## CoCuK2F6 [P4/mmm, No. 123]
r2SCAN+U results
computed band gap: 0.00 eV

## AlInCu2Se4 [I-42m, No. 121], Sn incorporated on the In sublattice
hybrid DFT (HSE06) results
transition level above valence band (+1/0): 0.82 eV
transition level below conduction band (+1/0): 0.35 eV
transition level above valence band (0/-1): 1.15 eV
transition level below conduction band (0/-1): 0.03 eV

## La0.5Bi1.5Sn2O7 [Fd-3m, No. 227], disordered solid solution
DFT (r2SCAN) results
remark: The cell didn't keep the structure that is given, since the atoms of one kind of site moved 0.29 Å together, so its values are those of a distorted form
volume: 14.0 Å³ per atom

## AcRb2SbTe4 [P2/m, No. 10]
r2SCAN+rVV10 results
mean Bader basin volume (Rb): 30.6 Å³
mean Bader basin volume (Ac): 27.5 Å³
mean Bader basin volume (Sb): 26.6 Å³
mean Bader basin volume (Te): 51.5 Å³

## InGaZnO4 [P2/m], Li on Zn's site next to a vacancy of O, an ordered alloy
PBE0 results
metastable transition level above valence band (+1/0): 3.28 eV
metastable transition level above valence band (0/-1): 3.22 eV

## aluminum antimonate [Cmmm, No. 65]
DFT (r2SCAN) results
gap slope with pressure: 43.9 meV/GPa
computed gap slope with log volume: -9.68 eV
computed least direct gap slope with log volume: -9.68 eV
hydrostatic bulk modulus: 220 GPa

## C4H16B10 [C2/c]
r2SCAN+rVV10 results
energy above hull: 2 meV/atom
cohesive energy: 4.55 eV/atom
density: 1.14 g/cm³

## NbScB3 [Cmcm, No. 63]
DFT (r2SCAN) results
bulk modulus: 230 GPa

## MnHfTe4 [P2/m]
r2SCAN+rVV10 results
sizes of spin moments (with spin-orbit coupling, Mn): 3.76 μB
net spin moment (with spin-orbit coupling): 3.28 μB per formula unit

## AlTi8 [I4/mmm, No. 139]
DFT (r2SCAN) results
hydrostatic bulk modulus: 99.6 GPa

## Al5RhZr [P4/mmm, No. 123]
HISS results
lowest optical phonon at the zone centre (negative if imaginary): 155.3 cm⁻¹

## Sr3MnSb2O9 [P-3m1]
r2SCAN+U results
bulk modulus: 147 GPa

## Rh5ZrMg4 [P4/mmm, No. 123]
DFT (r2SCAN) results
plasma frequency: 5.26 eV
rms Fermi velocity: 6.57 ×10⁵ m/s
resistivity times mean free path: 12.1 ×10⁻¹⁶ Ω m²
lowest plasma frequency: 5.09 eV
highest plasma frequency: 5.34 eV
resistivity times mean free path along best axis: 11.4 ×10⁻¹⁶ Ω m²

## C16H18O2 [P2_1/c, No. 14]
r2SCAN+rVV10 results
energy above hull: 164 meV/atom
cohesive energy: 4.89 eV/atom
density: 1.32 g/cm³

## PtPdFe2Te8 [C2/m, No. 12]
PBEsol+SOC results
density of states within about 0.4 eV of the Fermi level: 0.695 states/eV per atom
largest spin moment on one atom: 0.704 μB
largest orbital moment on one atom, in size: 0.070 μB

## YTc2 [C2/c]
DFT (r2SCAN) results
density: 8.53 g/cm³
energy above competing phases: 31 meV/atom
cohesive energy: 5.69 eV/atom
states at Fermi level: 0.87 per eV per atom